First-principles data

Rb2Rh(NO3)5·H2O in P-1, #2 by DFT (r2SCAN) → elastic stiffness C45 -1.0 GPa, elastic stiffness C46 -0.7 GPa, elastic stiffness C56 1.5 GPa